Calculated properties

Compound & Symmetry & Theory & Cell volume (28 atoms) [Å³] & Volume per atom [Å³] \\
\hline
Ca₃VN₃ & #63 & DFT (PBE) & 450.4 & 16.09 \\